Simulation summary

- ScZr14Nb [Amm2]: r2SCAN first-neighbor distance r(Zr–Nb) 2.97 Å, d_NN(Zr–Zr) 3.03 Å, first-neighbor distance r(Sc–Zr) 3.14 Å
- Ni8GeP2 [Immm]: r2SCAN first-neighbor distance r(Ni–P) 2.24 Å, first-neighbor distance r(Ni–Ge) 2.36 Å
- nickel metaphosphate (NiP2O6) [C2/c]: r2SCAN+U first-neighbor distance r(P–O) 1.46 Å, first-neighbor distance r(Ni–O) 2.00 Å
- Ca2CrHfO6 [P21/c]: r2SCAN+U first-neighbor distance r(Cr–O) 1.90 Å, first-neighbor distance r(Hf–O) 2.05 Å, first-neighbor distance r(Ca–O) 2.35 Å
- Sn2(SO4)3 [R-3]: r2SCAN+rVV10 first-neighbor distance r(S–O) 1.44 Å, first-neighbor distance r(Sn–O) 2.03 Å
- K5FrF6 [C2/m]: r2SCAN first-neighbor distance r(K–F) 2.56 Å, first-neighbor distance r(Fr–F) 2.92 Å
- RhScSr3O6 [R-3c]: r2SCAN first-neighbor distance r(Rh–O) 2.06 Å, first-neighbor distance r(Sc–O) 2.15 Å, first-neighbor distance r(Sr–O) 2.47 Å
- Ba2YAuO6 [Fm-3m]: r2SCAN first-neighbor distance r(Au–O) 2.00 Å, first-neighbor distance r(Y–O) 2.20 Å, first-neighbor distance r(Ba–O) 2.97 Å
- CdKSbCl6 [P312]: r2SCAN+rVV10 first-neighbor distance r(Cd–Cl) 2.63 Å, first-neighbor distance r(Sb–Cl) 2.67 Å, first-neighbor distance r(K–Cl) 3.09 Å
- Sr3PrRhO6 [R-3c]: r2SCAN first-neighbor distance r(Rh–O) 2.10 Å, first-neighbor distance r(Pr–O) 2.39 Å, first-neighbor distance r(Sr–O) 2.58 Å
- PbCl2-type thorium disulfide [Pnma]: r2SCAN first-neighbor distance r(Th–S) 2.82 Å
- Cu2GdLiP2 [P-3m1]: r2SCAN first-neighbor distance r(Cu–P) 2.34 Å, first-neighbor distance r(Li–Cu) 2.54 Å, first-neighbor distance r(Gd–P) 2.89 Å
- Zn2SeS [P-4m2]: r2SCAN first-neighbor distance r(Zn–S) 2.35 Å, first-neighbor distance r(Zn–Se) 2.44 Å
- NiCo3La2P4 [P-4m2]: r2SCAN first-neighbor distance r(Co–P) 2.25 Å, first-neighbor distance r(Ni–P) 2.37 Å, first-neighbor distance r(La–P) 3.04 Å
- PuTl2KF6 [C2/m]: r2SCAN first-neighbor distance r(Pu–F) 2.26 Å, first-neighbor distance r(K–F) 2.60 Å, first-neighbor distance r(Tl–F) 2.72 Å
- MgIrIn [Fddd]: r2SCAN first-neighbor distance r(Mg–Ir) 2.66 Å, first-neighbor distance r(Ir–In) 2.70 Å